DFT results

amorphous HfAl2O5, interstitial B, mean over sites
functional: HSE
remark: this method failed its lab check; a learned potential made the glass
effective electron–electron correlation energy U (charge state +2): -1.10 eV